First-principles data

formula; space group; case; method; remark; result
C15H10ClFO3S; P-1; -; r2SCAN+rVV10; -; "hole mass (along a) 1.9 m_e; hole mass (at 16° from the normal to the ac plane) 38 m_e"
Mo2C (dimolybdenum carbide); P-31m; dilute O_C center; r²SCAN; -; "heat of solution at saturation 1.71 eV; change of volume 0.9 Å³ per solute atom"
Sr3Zn2Ga9; Immm; -; r²SCAN; -; "reflectance (450 nm) 64 %; reflectance (550 nm) 64 %; reflectance (633 nm) 62 %; reflectance (650 nm) 61 %"
Sb2AlP2As; P-3m1; -; r²SCAN; -; volume 20.8 Å³/atom
Co3Ga2; P4/mmm; -; r2SCAN+rVV10; -; bulk modulus 189 GPa
C32H22As2N4O2; P-1; -; r2SCAN+rVV10; -; "mean Bader basin volume (C) 11.2 Å³; mean Bader basin volume (H) 6.4 Å³; mean Bader basin volume (As) 10.1 Å³; mean Bader basin volume (O) 16.4 Å³; mean Bader basin volume (N) 16.9 Å³"
Zn4V2O9; P21; Cl on O's site, site 2a at 0.01 0.18 0.08, in the growth that favours it most; r2SCAN with HSE06 band edges; further charges may be stable; "formation energy with Fermi level at valence band top (charge +1) -1.22 eV; formation energy with Fermi level at valence band top (charge 0) 1.63 eV"
Zr5CoPt2; Pbam; -; r²SCAN; -; "absorption of a small sphere in water (400 to 700 nm) 15 μm²/μm³; absorption of a small sphere in water (700 to 1350 nm) 4.4 μm²/μm³"